Simulation summary

Mg3ZnTe4 (space group P-43m), Mg on Zn's site, in the growth that favours it most | r2SCAN+rVV10 with HSE06 band edges (remark: Its formation energy is below zero at every Fermi level, so either the crystal takes up this defect in bulk, or a competing phase that would limit it isn't listed) | formation energy with the Fermi level at midgap: -0.11 eV
Li5AgCu4 (space group Cmmm) | PBEsol+SOC | density of states within about 0.2 eV of the Fermi energy: 0.319 states/eV per atom
Ba3Ir(CN)3 (space group P63/m) | r2SCAN meta-GGA | C–N nearest-neighbor distance: 1.23 Å | Ir–C nearest-neighbor distance: 1.89 Å | Ba–N nearest-neighbor distance: 2.75 Å
C10H18O4 (space group P-1) | r2SCAN + spin-orbit coupling | VB spin splitting: 0.00 meV | valence-band spin-splitting coefficient α: 0.00 eV Å | spin-splitting energy ΔE (CB): 0.00 meV | conduction-band spin-splitting coefficient α: 0.00 eV Å
SrIrGe3 (space group I4mm) | r2SCAN meta-GGA | Ir–Ge nearest-neighbor distance: 2.40 Å | Sr–Ge nearest-neighbor distance: 3.29 Å
RhSn (space group P63/mmc) | r2SCAN meta-GGA (remark: metallic, and in good metals electrons carry most of the heat) | Pugh ratio (K/G): 3.12 | longitudinal speed of sound: 4.67 km s⁻¹ | transverse elastic wave velocity vt: 2.21 km s⁻¹ | average speed of sound: 2.49 km s⁻¹ | TD: 277 K | minimum lattice thermal conductivity: 0.71 W/(m·K)
orthorhombic B3 Cs1 O9 Sr4 (space group Ama2) | r2SCAN meta-GGA | electron mass parallel to the b-axis: 0.66 m_e | electron mass parallel to the c-axis: 1.0 m_e | me*[100]: 7.2 m_e
tetragonal Al12 Pd1 Zn3 (space group P4/mmm) | r2SCAN meta-GGA | real permittivity ε′ at 633 nm: -31 | imaginary part of the dielectric constant at a wavelength of 633 nm: 32
cubic Cu1 Mn1 Pd2 (space group Fm-3m) | r2SCAN meta-GGA | abs. cross section per particle volume (small sphere in water, 400–700 nm): 18 μm²/μm³ | abs. cross section per particle volume (small sphere in water, 700–1350 nm): 4.8 μm²/μm³
hexagonal CuI(10-10)/rhombohedral Al2O3(0001) | r2SCAN+rVV10 with HSE06 band edges | valence band offset (CuI relative to Al2O3): 2.18 eV | conduction band offset (CuI relative to Al2O3): -3.42 eV
BiScO4 (space group Cmmm), Mg on Sc's site | r2SCAN with HSE06 band edges (remark: further charges may be stable) | charge-state transition level (-/0) referenced to the VBM: 0.49 eV | charge-state transition level (-/0) under the CBM: 1.26 eV
triclinic Cu2 S3 Se1 Sn1 Zn1 (space group P1) | PET-OMAD-S+D3(BJ) (machine-learned potential) | minimum optical phonon frequency ω_min at the Γ point (imaginary modes negative): 62.81 cm-1
tetragonal Cr1 F4 Pb1 (space group I4/mcm) | HSE06 hybrid DFT | calculated smallest valence-to-conduction band separation at the same k-point: 3.69 eV | calculated Eg^SOC: 3.11 eV
monoclinic In2 Se3 (space group Cc), In-on-Se antisite defect, site 4a at 0.12 0.42 0.35 | r2SCAN+rVV10 with HSE06 band edges (remark: further charges may be stable) | number of unpaired electrons (q = +3): 0.00 | number of unpaired electrons (q = +2): 1 | number of unpaired electrons (q = +1): 0.00 | number of unpaired electrons (q = -1): 0.00
monoclinic Cs1 Cu1 S4 W1 (space group P21/m) | r2SCAN+rVV10 | convex hull distance ΔE_hull: 41 meV/atom | atomization energy per atom: 4.52 eV atom⁻¹ | density: 4.48 g/cm^3 | formation energy E_f calculated with spin–orbit coupling (SOC): -0.856 eV atom⁻¹
trigonal F18 Li6 Si1 Sn2 (space group P3) | SevenNet-l3i5+D3(BJ) (machine-learned potential) | volume: 11.1 Å^3/atom
SnCu (space group Cmcm) | r2SCAN meta-GGA | density of states within about 0.2 eV of the Fermi energy: 0.314 states/eV per atom | mean magnitude of the group velocity on the Fermi surface: 11.63 10⁵ m/s | directionally averaged bare plasma frequency: 8.402 eV | direction-averaged ρλ: 9.011 10⁻¹⁶ Ω m² | energy difference ΔE with respect to the P63/mmc phase: 83.64 meV/atom
tetragonal Cu1 Mn1 Ni2 (space group I4/mmm) | r2SCAN + spin-orbit coupling | magnetic anisotropy constant K: 0.38 MJ/m³ | E_MCA: 0.11 meV per magnetic atom | anisotropy field Ba: 0.83 T | magnetic hardness parameter: 0.60 | theoretical maximum energy product: 265 kJ/m³ | spin-only saturation magnetization μ₀M_s: 1.15 T
monoclinic Cr1 Cs2 O4 Rb1 (space group C2) | r2SCAN+U | convex hull distance ΔE_hull: 38 meV/atom | density: 4.23 g/cm^3
monoclinic Al2 Ga1 In1 P4 (space group Cm), -4.5% biaxial strain in the (001) plane | DFT (PBEsol) | minimum optical phonon frequency ω_min at the Γ point (imaginary modes negative): 50.55 cm-1
orthorhombic Np1 Pt1(010) surface (space group Cmcm), outermost layer Np, subsurface Pt | r2SCAN meta-GGA | work function Φ: 2.78 eV
monoclinic As2 Cr1 F1 (space group C2) | r2SCAN meta-GGA | atomization energy per atom: 3.46 eV atom⁻¹ | density: 5.01 g/cm^3
tetragonal Se1 Te1 Zn2 (space group I-42d), H interstitial defect, in the growth that favours it most | r2SCAN+rVV10 with HSE06 band edges | E_f(q = +1, EF = E_VBM): 1.12 eV | E_f(q = -1, EF = E_VBM): 3.41 eV
tetragonal O10 Sr4 Zr3 (space group I4/mmm), -1% uniaxial strain along [110] | DFT (PBEsol) | volume: 14.5 Å^3/atom
orthorhombic Mo3 Nb1 V1(001) surface (space group Cmcm), 6.6 Å film | r2SCAN meta-GGA | density of states within about 0.2 eV of the Fermi energy: 1.031 states/eV per atom
BaPtRhO6 (space group P312) | GW (G0W0 from HSE06) | Z factor at the valence band edge: 0.69 | spectral weight of the quasiparticle peak at the CBM: 0.67
hexagonal S4 Ta3 (space group P63/m) | r2SCAN meta-GGA | surface energy of the most stable facet and termination: 0.34 J/m2 | work function Φ for the most stable facet and termination: 4.79 eV
tetragonal Br4 Cl2 Mn1 Tl2 (space group I4/mmm) | HSE06 hybrid DFT | calculated E_gap: 0.98 eV
LaMg2AuSn (space group I4mm) | PBEsol + spin-orbit coupling | maximum phonon energy: 36 meV
MgCu2P4 (space group Fddd) | r2SCAN meta-GGA | average Bader charge of Mg: 1.62 e | average Bader charge of Cu: 0.32 e | average Bader charge of P: -0.56 e
monoclinic Al1 Bi1 Ge1 (space group P2/m) | r2SCAN+rVV10 | density: 6.53 g/cm^3 | atomization energy per atom: 3.40 eV atom⁻¹ | density of states at the Fermi energy: 0.07 per eV per atom
La2Ni2O5 (space group P42/m) | r2SCAN+U | √⟨u_c²⟩ of La at 298 K: 0.067 Å | √⟨u_⊥c²⟩ of La at 298 K: 0.067 Å | √⟨u_c²⟩ of Ni at 298 K: 0.058 Å | √⟨u_⊥c²⟩ of Ni at 298 K: 0.066 Å | √⟨u_c²⟩ of O at 298 K: 0.069 Å | √⟨u_⊥c²⟩ of O at 298 K: 0.079 Å